Calculated properties

RPBE gives tetragonal SrPd₂As₂ (No. 139) a unit cell volume (10 atoms) of 211.4 Å³ and a volume per atom of 21.14 Å³.
r2SCAN+U predicts that Cs2CeCu3F12 (R-3m) has a unit cell volume (hexagonal axes, Z = 3) of 927.2 Å³.
PBE+U predicts that monoclinic CsRbCr₂F₁₀ (No. 4) has a volume of the unit cell of 499.2 Å³, a number of formula units Z of 2 and a volume per atom of 17.83 Å³.
DFT (PBEsol) predicts that ZrTiGe2 (Pmma) has a unit cell volume of 136.9 Å³ and a number of formula units Z of 2.
DFT (PBEsol) predicts that ScTa4C4 (I4/m) has a volume of the unit cell of 221.6 Å³ and a number of formula units Z of 2.
PET-OMAD-S (machine-learned potential) gives cubic YScIrZn (No. 216) a volume of the conventional unit cell (Z = 4) of 297.3 Å³ and a volume per atom of 18.58 Å³.
r2SCAN+rVV10 gives monoclinic K₂Ga₂As₃ (No. 14) a cell volume V of 1434 Å³, a number of atoms in the cell of 56 and a volume per atom of 25.60 Å³.
vdW-DF2 gives B2 plutonium monosulphide a cell volume of 46.40 Å³, a number of atoms in the cell of 2 and a volume per atom of 23.20 Å³.
r2SCAN meta-GGA predicts that Ce6Pd16Al7 (I4mm) has a conventional cell volume (58 atoms) of 1049 Å³ and a volume per atom of 18.09 Å³.
PET-OMat-S (machine-learned potential) predicts that monoclinic PdCrO₂ (No. 12) (remark: doubtful) has a unit cell volume (Z = 2) of 94.83 Å³ and a volume per atom of 11.85 Å³.
PET-OMat-S (machine-learned potential) predicts that rhombohedral MoNi (No. 166) has a conventional cell volume (hexagonal axes) of 80.78 Å³ and a number of formula units Z of 3.
r2SCAN meta-GGA gives hexagonal LaCrGe₃ (No. 194) a cell volume (10 atoms) of 198.3 Å³.
DFT (PBEsol) gives tetragonal PtPd₂Al (No. 140) a volume of the conventional unit cell (16 atoms) of 229.3 Å³ and a volume per atom of 14.33 Å³.
MACE-MPA-0 (machine-learned potential) gives rhombohedral barium titanium trisulfide (No. 167) a volume of the unit cell (hexagonal axes) of 672.2 Å³ and a number of formula units Z of 6.
r2SCAN+rVV10 predicts that monoclinic CsRbAg₂HfSe₄ (No. 3) has a cell volume V (9 atoms) of 272.4 Å³.
HSE06 hybrid DFT gives Hg4Zn4Se3S5 (P1) a volume of the conventional unit cell of 383.1 Å³, a number of atoms in the cell of 16 and a volume per atom of 23.95 Å³.